[r2SCAN+rVV10] Pb4SnPoS4 (R3m): E_above_hull = 37 meV/atom, cohesive energy (E_coh) = 3.60 eV per atom, theoretical density = 7.73 g/cm³, formation energy with SOC = -0.435 eV per atom
[r2SCAN+rVV10] AgSn2Sb (R-3m): computed E_g^SOC = 0.00 eV
[r2SCAN+rVV10 shifted to the HSE06 gap] Sr2CdAs2 (Cmc2_1): computed absorption onset energy minus bandgap = 0.17 eV, photon energy hν at the 10 per micron onset of direct absorption = 2.30 eV, 589 nm absorption coefficient due to k-conserving transitions = 5.3 per μm, theoretical maximum power conversion efficiency of a 0.5 μm thick solar cell from direct absorption = 27.9 %
[DFT-PBEsol] Fe5Co2Ni (I4/mmm), -2% biaxial strain in the (001) plane: V/N = 11 Å³/atom
[r2SCAN+U] V3MoO6 (10-11) surface (R3), top layer O, then V, O and Mo, from the bulk band edges: E_vac − E_VBM = 4.9 eV
[DFT-r2SCAN] Ga6Sn (P4/nbm): mean Bader atomic volume of gallium = 18.7 Å3, mean Bader atomic volume of tin = 25.3 Å3
[DFT-PBEsol] Ag2SiSe3 (P2_1/c): softest optical mode frequency at q = 0 (negative if unstable) = 29.66 cm-1
[DFT-PBEsol] Mn4Co5Cu3Al4 (P-43m): average DOS within approximately ±0.4 eV of the Fermi level = 0.658 states/eV per atom, spin polarisation of the electronic states near the Fermi level = 2.53 %, maximum site-projected spin moment = 2.950 Bohr magnetons, mixing energy relative to MnCo2Al and MnCu2Al in the Fm-3m structure = 38.57 meV/atom